When orthorhombic LaMnInTe3 (lanthanum manganese indium telluride) (space group Pnma) is calculated with r²SCAN+rVV10, the me* along a is 2.4 m_e, the me* along c is 2.8 m_e and the effective electron mass in the b direction is 4.2 m_e. We ran r²SCAN+U on orthorhombic HoMn2O5 (holmium manganese oxide) (space group Pbam) and found that its me* along c is 1.7 m_e, its effective electron mass in the b direction is 19 m_e and its me* along a is 27 m_e. When tetragonal CsAuI2Cl (space group I4/mmm) is calculated with r²SCAN+rVV10, the mn* parallel to the (001) plane is 0.12 m_e. When monoclinic BaMgB2O5 (space group P21/c) is calculated with r²SCAN, the electron mass 15° off the ab-plane normal is 0.47 m_e, the effective mass of electrons at an angle of 15° to the crystallographic a axis is 0.49 m_e and the effective electron mass in the b direction is 0.71 m_e. We ran r²SCAN+rVV10 on rhombohedral ordered Cs0.5Li0.5HgBr3 (space group R-3) and found that its mn* parallel to the (001) plane is 0.45 m_e and its me* along c is 0.91 m_e. We ran r²SCAN+rVV10 on orthorhombic C14H14CdN4O4 (space group Iba2) and found that its me* along c is 5.6 m_e, its effective electron mass in the b direction is 6.2 m_e and its me* along a is 11 m_e. We ran r²SCAN on tetragonal Cu2MnZrS4 (copper manganese zirconium sulfide) (space group I-42m) and found that its mn* parallel to the (001) plane is 2.2 m_e and its me* along c is 1.5 m_e. We ran r²SCAN+U on triclinic SrCoRhO6 (strontium cobalt rhodium oxide) (space group P1) and found that its effective mass of electrons at an angle of 5° to the crystallographic a axis is 10 m_e and its effective mass of electrons at an angle of 17° to [1−1−1] is 36 m_e.